DFT results

* W2C(010)/Nb2GaC(0001) interface: r2SCAN+rVV10 work of separation (WoS) 5.31 J m-2, closest atomic contact across the interface 2.17 Å, contact potential difference Φ(W2C) − Φ(Nb2GaC) -0.04 eV
* CsAuCl3(100)/Ca3V2O8(100) interface: r2SCAN+rVV10 work of separation (WoS) 0.466 J m-2, closest atomic contact across the interface 2.77 Å, interface dipole potential step ΔV -0.280 eV
* Pt(100)/LuMg(100) interface, coincidence cell 2: r2SCAN+rVV10 work of separation (WoS) 5.55 J m-2, closest atomic contact across the interface 2.51 Å, contact potential difference Φ(Pt) − Φ(LuMg) 2.60 eV
* P-3c1 Mg4Nb2O9(0001) on P4/nmm SnO(001): r2SCAN+rVV10 work of separation (WoS) 0.378 J m-2, closest atomic contact across the interface 3.01 Å, interface dipole potential step ΔV 0.400 eV
* ZrIr3(110)/cubic La2O3(110) interface: r2SCAN+rVV10 (remark: this method failed a lab check: work of separation) work of separation (WoS) 2.19 J m-2
* TiAl3(112)/CaCO3(10-14) interface: r2SCAN+rVV10 (remark: this method failed a lab check: work of separation) work of separation (WoS) 0.67 J m-2
* SrCaSn(100)/ZnO(10-10) interface: r2SCAN+rVV10 work of separation (WoS) 1.60 J m-2, closest atomic contact across the interface 2.27 Å, interface dipole potential step ΔV -1.86 eV
* Pd3Sn(111)/hexagonal MoS2(0001) interface: r2SCAN+rVV10 (remark: this method failed a lab check: work of separation) work of separation (WoS) 0.83 J m-2
* Ag(110)/cubic CdS(110) interface: r2SCAN+rVV10 (remark: this method failed a lab check: work of separation) work of separation (WoS) 1.09 J m-2
* ZrB2(10-11)/La2SiO5(010) interface: r2SCAN+rVV10 (remark: this method failed a lab check: work of separation) work of separation (WoS) 1.12 J m-2
* Mo(110) on top of NaTaO3(120) (orthorhombic perovskite structure): r2SCAN+rVV10 (remark: this method failed a lab check: a work of adhesion's change between two substrates) interfacial cleavage energy 1.63 J m-2, work of adhesion (capped at twice the metal surface energy) 1.63 J m-2, Young contact angle θY 121 deg
* InN(10-10)/hexagonal GaN(11-20) interface: r2SCAN+rVV10 interfacial separation energy per unit area 1.97 J m-2, minimum atom–atom separation across the interface 1.54 Å, interfacial dipole shift -0.07 eV
* CdBr2(0001) [4H polytype]/hexagonal MoTe2(0001) interface, coincidence cell 2: r2SCAN+rVV10 work of separation (WoS) 0.222 J m-2, closest atomic contact across the interface 3.72 Å, interface dipole potential step ΔV -0.0412 eV
* GaTe(20-1)/XeF2(101) interface: r2SCAN+rVV10 work of separation (WoS) 0.24 J m-2, closest atomic contact across the interface 3.21 Å, interface dipole potential step ΔV -0.27 eV
* C2/m TiO(20-1) on Fm-3m Cu(111), fit 2: r2SCAN+rVV10 work of separation (WoS) 2.35 J m-2, closest atomic contact across the interface 2.35 Å, contact potential difference Φ(TiO) − Φ(Cu) -2.20 eV
* tetragonal HfO2(001)/ferroelectric orthorhombic ZrO2(100) interface: r2SCAN+rVV10 work of separation (WoS) 3.54 J m-2, closest atomic contact across the interface 2.14 Å, interface dipole potential step ΔV 0.40 eV
* La2Hf2O7(110)/Ca3WO6(010) interface: r2SCAN+rVV10 work of separation (WoS) 1.04 J m-2, closest atomic contact across the interface 2.01 Å, interface dipole potential step ΔV -0.305 eV
* Ni2In3(01-11)/YNiBi(110) interface: r2SCAN+rVV10 (remark: this method failed a lab check: work of separation) work of separation (WoS) 1.77 J m-2
* Nb5Te4(100)/PbTi3O7(001) interface, coincidence cell 2: r2SCAN+rVV10 (remark: this method failed a lab check: work of separation) work of separation (WoS) 0.407 J m-2
* Fm-3m Cu(110) on I4/m XeIF7(112), fit 4: r2SCAN+rVV10 (remark: this method failed a lab check: work of separation) work of separation (WoS) 2.24 J m-2
* CaIn2P2(0001)/hexagonal MoTe2(0001) interface: r2SCAN+rVV10 work of separation (WoS) 0.753 J m-2, closest atomic contact across the interface 3.02 Å, interface dipole potential step ΔV -0.00946 eV
* Ti5Si4(001)/ThTe(111) interface: r2SCAN+rVV10 work of separation (WoS) 3.05 J m-2, closest atomic contact across the interface 2.70 Å, contact potential difference Φ(Ti5Si4) − Φ(ThTe) 1.24 eV
* CaZrO3(010)/Bi2OS2(001) interface: r2SCAN+rVV10 work of separation (WoS) 1.15 J m-2, closest atomic contact across the interface 2.78 Å, interface dipole potential step ΔV -0.435 eV
* Pnma Ni2Si(101) on P42/mnm GeO2(100): r2SCAN+rVV10 (remark: this method failed a lab check: work of separation) work of separation (WoS) 1.49 J m-2
* Fm-3m RbI(100) on P63mc ZnO(10-10): r2SCAN+rVV10 work of separation (WoS) 0.720 J m-2, closest atomic contact across the interface 2.69 Å, interface dipole potential step ΔV -1.43 eV
* Rh(111) on top of MgWO4(010) (wolframite structure): r2SCAN+rVV10 (remark: this method failed a lab check: a work of adhesion's change between two substrates) interfacial cleavage energy 1.01 J m-2, work of adhesion (capped at twice the metal surface energy) 1.01 J m-2, Young contact angle θY 128 deg
* Fd-3m Ge(110) on F-43m AlP(110): r2SCAN+rVV10 interfacial separation energy per unit area 2.26 J m-2, minimum atom–atom separation across the interface 2.36 Å
* LaZn(110)/CoSi2(110) interface: r2SCAN+rVV10 work of separation (WoS) 3.35 J m-2, closest atomic contact across the interface 2.52 Å, contact potential difference Φ(LaZn) − Φ(CoSi2) -1.78 eV
* GeSb2Te4(0001)/rhombohedral Al2O3(0001) interface: r2SCAN+rVV10 work of separation (WoS) 0.426 J m-2, closest atomic contact across the interface 2.98 Å, interface dipole potential step ΔV -0.716 eV
* MoP2(010)/Tl2PtCl6(100) interface: r2SCAN+rVV10 (remark: this method failed a lab check: work of separation) work of separation (WoS) 0.21 J m-2
* MgO(100)/MgGeAs2(001) interface: r2SCAN+rVV10 work of separation (WoS) 0.357 J m-2, closest atomic contact across the interface 2.81 Å, interface dipole potential step ΔV -0.256 eV
* Pmc21 AlGaN2(100) [wurtzite (11-20)] on R-3c Ga2O3(01-12): r2SCAN+rVV10 work of separation (WoS) 3.63 J m-2, closest atomic contact across the interface 1.81 Å, interface dipole potential step ΔV -0.190 eV